Simulation summary

Calculations on chalcopyrite magnesium silicon phosphide (I-42d) with HSE06 yield a cell volume V of 333.0 Å³ and a number of formula units Z of 4.